{"compound": "MoRu", "space_group": "Pm-3m, no. 221", "method": "SCAN", "unit cell volume [Å³]": 29.36, "number of formula units Z": 1}
{"compound": "NbCuAl", "space_group": "I4mm, no. 107", "method": "PET-OMat-S (machine-learned potential)", "conventional cell volume [Å³]": 89.89, "number of formula units Z": 2}